Simulation summary

Within DFT (PBE), MgSbF5 in P21/c is found to have a unit cell volume of 404.0 Å³ and a number of atoms in the cell of 28.
Within DFT (PBE), monoclinic In₃SbP₂ in Cc is found to have a cell volume (24 atoms) of 706.4 Å³.
MgCu2SiSe4 in Pmn21 was studied in DFT (PBEsol), where its unit cell volume (Z = 2) equals 345.2 Å³.
Within DFT (PBEsol), triclinic ZnGa₂SeTe₃ in P1 is found to have a volume of the unit cell (7 atoms) of 196.8 Å³ and a volume per atom of 28.11 Å³.
Within PET-OMat-S (machine-learned potential), orthorhombic Hg₇S₆Se in Imm2 is found to have a volume of the unit cell of 770.2 Å³ and a number of atoms in the cell of 28.
orthorhombic Ca₂IrSi in Amm2 was studied in LAK, where its unit cell volume (Z = 2) equals 195.9 Å³.
Within PET-OMat-S (machine-learned potential), cubic SrVF₆ in Fm-3m is found to have a cell volume V of 642.7 Å³ and a number of formula units Z of 4.
Within DFT (PBEsol), PtCoO₂ delafossite is found to have a unit-cell volume (hexagonal axes) of 121.0 Å³, a number of atoms in the cell of 12 and a volume per atom of 10.09 Å³.